We ran r2SCAN+U and HSE06 on BaV2O5 (Pmmn, orthorhombic) and found that its static dielectric constant is 10.
We ran r2SCAN and r2SCAN+rVV10 on ordered Mg0.5Hg0.5Te (Pmn21, orthorhombic) and found that its static dielectric constant is 13.
We ran DFT-PBEsol on SrC2 (C2/m) and found that its static dielectric constant is 9.
We ran DFT-r2SCAN on MgIn2O4 (P21/m) and found that its static dielectric constant is 10.
When Ag2ZnSiO4 (Pc, monoclinic) is calculated with r2SCAN+rVV10, the static dielectric constant is 9.
When SrYO(BO3) (Pnma, orthorhombic) is calculated with DFT-r2SCAN, the static dielectric constant is 11.
When LiClO4·H2O (C2/c) is calculated with DFT-r2SCAN, the static dielectric constant is 6.
When Ir4P4TeS3 (R3, rhombohedral) is calculated with DFT-PBEsol, the static dielectric constant is 20.
When Ag3SeF (R3, rhombohedral) is calculated with DFT-r2SCAN (remark: doubtful), the static dielectric constant is 16.
When NaInGeF6 (P312, trigonal) is calculated with DFT-r2SCAN, the static dielectric constant is 11.
When MoO3 (P-1) is calculated with DFT-r2SCAN, the static dielectric constant is 28. As measured, MoO3 (Pnma) has a static permittivity of 35 (298 K).
When magnesium carbodiimide (P63/mmc, hexagonal) (+6.75% shear strain between [1-100] and [0001]) is calculated with DFT-r2SCAN, the static dielectric constant is 8.